DFT results

## bixbyite diindium trioxide, Ti substitutional on In neighboring a N substitutional on O
r²SCAN results
metastable transition level ε(3+/4+) measured from the VBM: -0.69 eV
metastable transition level ε(+/2+) measured from the VBM: 1.01 eV
metastable transition level ε(0/+) measured from the VBM: 0.91 eV

## InGaZnO4 in P2/m, Al on Ga's site next to N on O's site, an ordered alloy
HSE06 results
remark: Al_Ga–N_O(+4) has rearranged away from the named sites; Al_Ga–N_O(+4) may not be converged
metastable transition level ε(3+/4+) measured from the VBM: 1.46 eV
metastable transition level ε(3+/4+) measured down from the CBM: 1.52 eV